DFT results

Cu2HgSnTe4 [I-42m], holes; r2SCAN + spin-orbit coupling (remark: The undoped crystal's own electrons and holes change the coefficient by 10 μV/K or more up to 10²⁰ per cm³ at 300 K, up to 10²⁰ at 600 K and up to 10²⁰ at 900 K, and the second set's often at heavier doping and lower temperature too. Those values, of which some even have their sign reversed, hang on the overlap, and on giving electrons and holes the same relaxation time. r2SCAN can close a real gap. HSE06 gives these bands a gap of 0.19 eV); Seebeck coefficient at 300 K (doping 1e+18 per cm³): -7 μV/K; Seebeck coefficient at 300 K (doping 1e+19 per cm³): -3 μV/K; Seebeck coefficient at 300 K (doping 1e+20 per cm³): 24 μV/K; Seebeck coefficient at 300 K (doping 1e+21 per cm³): 35 μV/K
HfAgF5 [Immm], electrons as charge carriers; HSE06 + spin-orbit coupling; Seebeck coefficient at 300 K (doping 1e+18 per cm³): -435 μV/K; Seebeck coefficient at 300 K (doping 1e+19 per cm³): -242 μV/K; Seebeck coefficient at 300 K (doping 1e+20 per cm³): -85 μV/K
MoZnSr2O6 [I4/m], electrons as charge carriers; HSE06 + spin-orbit coupling; Seebeck coefficient at 300 K (doping 1e+18 per cm³): -653 μV/K; Seebeck coefficient at 300 K (doping 1e+19 per cm³): -455 μV/K; Seebeck coefficient at 300 K (doping 1e+20 per cm³): -263 μV/K; Seebeck coefficient at 300 K (doping 1e+21 per cm³): -108 μV/K
Sr6TeSe2S3 [C2/m], holes; HSE06 + spin-orbit coupling; Seebeck coefficient at 300 K (doping 1e+18 per cm³): 454 μV/K; Seebeck coefficient at 300 K (doping 1e+19 per cm³): 262 μV/K; Seebeck coefficient at 300 K (doping 1e+20 per cm³): 109 μV/K; Seebeck coefficient at 300 K (doping 1e+21 per cm³): 23 μV/K
MoZnN2 [P6_3mc], holes; r2SCAN + spin-orbit coupling (remark: The undoped crystal's own electrons and holes change the coefficient by 10 μV/K or more up to 10¹⁹ per cm³ at 300 K, up to 10²⁰ at 600 K and up to 10²⁰ at 900 K, and the second set's often at heavier doping and lower temperature too. Those values, of which some even have their sign reversed, hang on the gap, and on giving electrons and holes the same relaxation time. r2SCAN usually makes a gap too narrow. HSE06 gives these bands a gap of 0.53 eV); Seebeck coefficient at 300 K (doping 1e+18 per cm³): -73 μV/K; Seebeck coefficient at 300 K (doping 1e+19 per cm³): 86 μV/K; Seebeck coefficient at 300 K (doping 1e+20 per cm³): 74 μV/K
LiBeSb [P63mc], electrons; r2SCAN + spin-orbit coupling (remark: The undoped crystal's own electrons and holes change the coefficient by 10 μV/K or more up to 10¹⁸ per cm³ at 900 K, and the second set's often at heavier doping and lower temperature too. Those values hang on the gap, and on giving electrons and holes the same relaxation time. r2SCAN usually makes a gap too narrow. HSE06 gives these bands a gap of 1.12 eV); Seebeck coefficient at 300 K (doping 1e+18 per cm³): -538 μV/K; Seebeck coefficient at 300 K (doping 1e+19 per cm³): -342 μV/K; Seebeck coefficient at 300 K (doping 1e+20 per cm³): -159 μV/K; Seebeck coefficient at 300 K (doping 1e+21 per cm³): -60 μV/K
Tl6TeO12 [R-3], electrons as charge carriers; HSE06 + spin-orbit coupling; Seebeck coefficient at 300 K (doping 1e+18 per cm³): -248 μV/K; Seebeck coefficient at 300 K (doping 1e+19 per cm³): -89 μV/K; Seebeck coefficient at 300 K (doping 1e+20 per cm³): -23 μV/K
ZrSrGe2O7 [C2], electrons as charge carriers; HSE06 + spin-orbit coupling; Seebeck coefficient at 300 K (doping 1e+18 per cm³): -399 μV/K; Seebeck coefficient at 300 K (doping 1e+19 per cm³): -209 μV/K; Seebeck coefficient at 300 K (doping 1e+20 per cm³): -67 μV/K